First-principles data

formula  space group  case  method  remark  result
Ba2DySbO6  Fm-3m, no. 225  zirconium atom occupying a dysprosium lattice site (Zr_{Dy})  DD-RSH-CAM  4f levels left out  (-/+) thermodynamic transition level above the valence band edge 5.51 eV; (-/+) thermodynamic transition level below the conduction band edge 1.56 eV
ZnGa2O4  Imma, no. 74  magnesium atom occupying a gallium lattice site (Mg_{Ga}), site 4a at 0 0 0  r2SCAN with HSE06 band edges  further charges may be stable  (-/0) thermodynamic transition level above the valence band edge 0.76 eV; (-/0) thermodynamic transition level below the conduction band edge 2.60 eV
DyPtSb  F-43m  Se on Sb's site  r2SCAN with HSE06 band edges  4f levels left out  (0/+) thermodynamic transition level above the valence band edge 0.77 eV; (0/+) thermodynamic transition level below the conduction band edge 0.00 eV
Ge(SeO3)2  Pa-3, no. 205  oxygen monovacancy (V_{O})  r2SCAN with HSE06 band edges  -  (2-/-) thermodynamic transition level above the valence band edge 4.76 eV; (2-/-) thermodynamic transition level below the conduction band edge 0.33 eV
ZrO2  P42/nmc  interstitial Ag  r2SCAN with HSE06 band edges  further charges may be stable  (2+/3+) thermodynamic transition level above the valence band edge 1.51 eV; (2+/3+) thermodynamic transition level below the conduction band edge 4.20 eV; (+/2+) thermodynamic transition level above the valence band edge 1.52 eV; (+/2+) thermodynamic transition level below the conduction band edge 4.19 eV; (-/+) thermodynamic transition level above the valence band edge 5.06 eV; (-/+) thermodynamic transition level below the conduction band edge 0.65 eV
Ba4AgAuO6  Cmcm, no. 63  gold self-interstitial (Au_{i})  r2SCAN with HSE06 band edges  further charges may be stable  (0/+) thermodynamic transition level above the valence band edge 2.08 eV; (0/+) thermodynamic transition level below the conduction band edge 0.98 eV; (-/0) thermodynamic transition level above the valence band edge 2.24 eV
Sr2NF  Fd-3m, no. 227  fluorine monovacancy (V_{F})  DD-RSH-CAM  -  (0/+) thermodynamic transition level above the valence band edge 1.40 eV; (0/+) thermodynamic transition level below the conduction band edge 1.90 eV; (-/0) thermodynamic transition level above the valence band edge 2.49 eV; (-/0) thermodynamic transition level below the conduction band edge 0.81 eV
chalcopyrite CdGeP2  I-42d  P on Cd's site  HSE  -  (+/2+) thermodynamic transition level above the valence band edge 0.18 eV; (+/2+) thermodynamic transition level below the conduction band edge 1.49 eV; (0/+) thermodynamic transition level above the valence band edge 0.95 eV; (0/+) thermodynamic transition level below the conduction band edge 0.72 eV; (-/0) thermodynamic transition level above the valence band edge 1.14 eV; (-/0) thermodynamic transition level below the conduction band edge 0.53 eV